DFT results

As5Ga5InSb (P3m1) | DFT (LDA) | volume of the conventional unit cell (Z = 1) 288.2 Å³
Ni3PtSb4Ti3 (Cm) | SevenNet-0 (machine-learned potential) | volume of the conventional unit cell 428.0 Å³ | number of formula units Z 2
Ag4BaSb2 (P4_2/mnm) | DFT-r2SCAN | unit cell volume (Z = 2) 340.0 Å³
KScTe6Tl8 (I4/m) | r²SCAN+rVV10 | cell volume 1031 Å³ | number of atoms in the cell 32 | volume per atom 32.22 Å³
Pt5Al3 (Cmmm) | DFT-PBEsol | unit cell volume 230.7 Å³ | number of atoms in the cell 16
Cs2SnTe4Zn2 (C2/m) | r²SCAN+SOC | volume of the conventional unit cell 656.3 Å³ | number of formula units Z 2
CoCuRu2W4 (Amm2) | DFT-r2SCAN | conventional cell volume (16 atoms) 226.0 Å³
InPt2Sb (Pbcm) | DFT-r2SCAN | unit cell volume (16 atoms) 327.0 Å³
GeN2Zn (P2_1/c) | DFT-PBEsol | unit-cell volume (16 atoms) 190.7 Å³
CCr3N3Ta (P3m1) | DFT-PBEsol | cell volume V 69.72 Å³ | number of formula units Z 1
C11H8O3 (P-1) | r²SCAN+rVV10 | volume of the conventional unit cell 398.6 Å³ | number of formula units Z 2
GeO2 (I41/amd) | PET-OMat-S (machine-learned potential) | volume of the conventional unit cell 130.1 Å³ | number of formula units Z 4
CHf4N4V (R3m) | SevenNet-l3i5 (machine-learned potential) | cell volume V (hexagonal axes, Z = 3) 340.0 Å³
SSe5Sn2Zr (P3m1) | r²SCAN+rVV10 | unit cell volume 230.9 Å³ | number of formula units Z 1 | volume per atom 25.65 Å³
AlB2LuO6 (C2/c) | DFT-r2SCAN | cell volume V (40 atoms) 338.0 Å³ | volume per atom 8.450 Å³
O2V(B) (C2/m) | PET-OMat-S (machine-learned potential) | volume of the unit cell 288.4 Å³ | number of formula units Z 8 | volume per atom 12.02 Å³
ordered Sn0.5Ge0.25Si0.25 (I-42d) | DFT-r2SCAN | unit cell volume 447.7 Å³ | number of atoms in the cell 16 | volume per atom 27.98 Å³
ordered Cd0.5Hg0.5Te (P-4m2) | DFT-PBE | unit cell volume 148.6 Å³ | number of atoms in the cell 4
LiMo2O4 (P4_122) | r²SCAN+U | volume of the conventional unit cell (28 atoms) 333.8 Å³
C14H13BN6ORuS (P-1) | r²SCAN+rVV10 | unit cell volume (Z = 2) 789.6 Å³ | volume per atom 10.67 Å³
NiP2PtSc2 (Pmc2_1) | DFT-r2SCAN | unit cell volume (12 atoms) 177.7 Å³
Mg2Hg2ZnTe5 (R3m) | BLYP+D3 | unit cell volume (hexagonal axes, 30 atoms) 984.5 Å³
Cd2MgO5Zn2 (R3m) | MACE-MPA-0 (machine-learned potential) | volume of the unit cell (hexagonal axes, 30 atoms) 422.9 Å³ | volume per atom 14.10 Å³
ε-Ag3Sn (Pmmn) | DFT-PBEsol | volume of the unit cell 145.3 Å³ | number of formula units Z 2
Mg3RuTi2 (P4/mmm) | DFT (LDA) | unit cell volume (6 atoms) 106.0 Å³
BiYZr (I4/mmm) | TM | unit-cell volume (12 atoms) 311.6 Å³
B1 BrNa | rev-vdW-DF2 | unit cell volume (8 atoms) 208.9 Å³
HgSiSb2 (R3m) | PBE+D3(BJ) | volume of the conventional unit cell (hexagonal axes) 359.1 Å³ | number of formula units Z 3
Bi2NbSb (P1) | r²SCAN+rVV10 | cell volume (Z = 20) 2312 Å³
GePt6Si3 (C2/m) | DFT-r2SCAN | volume of the unit cell 306.7 Å³ | number of formula units Z 2
Ba2BiO6Ta (C2/m) | MACE-MPA-0+D3(BJ) (machine-learned potential) | conventional cell volume (20 atoms) 320.6 Å³
Ba2CaSSe3Sn (Pm) | DFT-r2SCAN | volume of the unit cell 247.6 Å³ | number of atoms in the cell 8